DFT results

crystal & functional & remark & result \\
\hline
Ru (0001) in contact with TaN (001) (rock salt type) & r²SCAN+rVV10 & - & Young contact angle θ_Y 73.6 °; interfacial distance 2.18 angstrom \\
Ta (110) in contact with lithium niobate-type LiTaO3 (11−20) & r²SCAN+rVV10 & this method failed a lab check: a work of adhesion's change between two substrates & Young contact angle θ_Y 96.5 ° \\